{"compound": "Rb₃AcPu₂S₆", "space_group": "C2/m", "method": "r2SCAN+rVV10", "me* (DOS) [m0]": 7.2, "Nc at 300 K [per cm³]": 4.9e+20, "energy offset of the next same-spin conduction band [eV]": 0.02, "energy offset to the CBM of the other spin channel [eV]": 0.85, "mh [m0]": 10, "valence band DOS mass [m0]": 4.9}
{"compound": "YScTeO₆", "space_group": "P-31c", "method": "r2SCAN meta-GGA", "me* (DOS) [m0]": 3.6, "Nc at 300 K [per cm³]": 1.7e+20, "spacing of the two lowest CBs [eV]": 0.10, "mh [m0]": 5.8, "valence band DOS mass [m0]": 11, "effective density of states in the valence band at 300 K [per cm³]": 9.3e+20}
{"compound": "Ca₄CdF₁₀", "space_group": "R-3m", "method": "r2SCAN meta-GGA", "me* (DOS) [m0]": 1.3, "Nc at 300 K [per cm³]": 3.7e+19, "spacing of the two lowest CBs [eV]": 2.48, "mh [m0]": 8.8, "valence band DOS mass [m0]": 12, "effective density of states in the valence band at 300 K [per cm³]": 1.1e+21}
{"compound": "BaHgGeSe₄", "space_group": "Ama2", "method": "r2SCAN+rVV10", "me* (DOS) [m0]": 0.47, "Nc at 300 K [per cm³]": 8e+18, "spacing of the two lowest CBs [eV]": 0.79, "mh [m0]": 0.80, "valence band DOS mass [m0]": 1.0, "effective density of states in the valence band at 300 K [per cm³]": 2.6e+19}
{"compound": "RaCuSi₂O₆", "space_group": "I4/mmm", "method": "r2SCAN meta-GGA", "me* (DOS) [m0]": 17, "Nc at 300 K [per cm³]": 1.7e+21, "energy offset of the next same-spin conduction band [eV]": 1.81, "mh [m0]": 18, "valence band DOS mass [m0]": 21, "effective density of states in the valence band at 300 K [per cm³]": 2.4e+21}